Computed values

Compound	Space group	Functional	Remark	Result
CsRb2MnF7	P4/mbm	PBE+U	another spin order may be lower	magnetic moment 3.00 μB per formula unit
Ti8CN3	Cmmm	r²SCAN	-	total magnetic moment per formula unit 0.00 μB
Bi7GaV24O72	C2	r²SCAN	-	net moment per formula unit 0.00 μB
TiZn2	P63/mmc	WC	-	net moment 1.21 μB per formula unit
Na3Li9Ag6BiSb5	P-4m2	r²SCAN	-	magnetic moment per formula unit 0.00 μB
MnSnO4	Cmmm	r²SCAN	other calculations of this phase find no net moment	total magnetic moment 3.00 μB/formula unit
AuSi15C16	Cm	r²SCAN	-	magnetic moment 0.00 μB/formula unit
La4IrIn	C2/c	r²SCAN	-	magnetic moment 0.60 μB/formula unit
FePt3Be2	P4/mmm	r²SCAN	-	total spin moment per formula unit 3.63 μB
A15 Cr3Si	-	MS2	-	net magnetic moment 0.00 μB per formula unit
CoRh4	R-3m	r²SCAN	-	total spin moment per formula unit 2.4 μB
La2OTe2	Pmmn	r²SCAN	-	net magnetic moment 0.00 μB/formula unit
Sc6Rh7Al16	Fm-3m	r²SCAN	-	total magnetic moment 0.00 μB/formula unit
MnSbO2I	P21/m	PBEsol	not the ground state	net magnetic moment per formula unit 5.0 μB
MoZn2	P63/mmc	PBEsol	-	total spin moment 0.00 μB per formula unit
FeGeO3	Pmma	r²SCAN	other calculations of this phase find no net moment	magnetic moment per formula unit 4.02 μB